## Ba6Sr2RhPt (Fm-3m)
DFT (r2SCAN) results
reflectance (λ = 450 nm): 48 %
reflectance (λ = 550 nm): 49 %
reflectance (λ = 633 nm): 52 %
reflectance (λ = 650 nm): 51 %

## hexagonal Sc₂VCo₃ (P6₃/mmc)
DFT (r2SCAN) results
reflectance (λ = 450 nm): 60 %
reflectance (λ = 550 nm): 57 %
reflectance (λ = 633 nm): 58 %
reflectance (λ = 650 nm): 58 %